Simulation summary

* Ba3SiS5 [#140]: r2SCAN+D3(BJ) unit cell volume 955.4 Å³, number of atoms in the cell 36
* MnBe2 [#194]: PBEsol cell volume V (12 atoms) 97.98 Å³, volume per atom 8.165 Å³
* Cd3SeTe2 [#21]: r2SCAN conventional cell volume 353.8 Å³, number of formula units Z 2, volume per atom 29.48 Å³
* InPb [I-4m2]: PBEsol conventional cell volume (4 atoms) 114.9 Å³